Calculated properties

With r2SCAN, we obtain for Fe$_{10}$BaGe$_{5}$ (P4/m) a unit cell volume (16 atoms) of 244.3 Å³ and a volume per atom of 15.27 Å³. Calculations on Ba2Rh2Zn (R-3m) with HSE06 yield a unit cell volume (hexagonal axes, Z = 3) of 504.3 Å³. Calculations on MgRh2PdB (P4/mmm) with r2SCAN yield a unit cell volume of 68.78 Å³ and a number of atoms in the cell of 5. Calculations on Ca2V2O7 (C2/m) with r2SCAN yield a unit cell volume of 323.4 Å³ and a number of atoms in the cell of 22. With r²SCAN+SOC, we obtain for SnAgTi (P6$_{3}$/mmc) a unit cell volume of 112.9 Å³ and a number of atoms in the cell of 6. Calculations on Al$_{6}$Tc (Cmcm) with r2SCAN yield a unit cell volume (Z = 4) of 444.9 Å³. Calculations on Cd$_{2}$AuAgSb$_{2}$ (P-4m2) with PBE yield a unit cell volume (6 atoms) of 149.1 Å³. With PBE, we obtain for K4BiSbO5 (Amm2) a unit cell volume (22 atoms) of 499.6 Å³.